## C54 titanium disilicide [Fddd], -0.75% strain applied along the [010] axis
DFT-PBEsol results
maximum distance from Ti to its first-shell neighbors: 2.730 Å
average Poisson strain: 0.048 %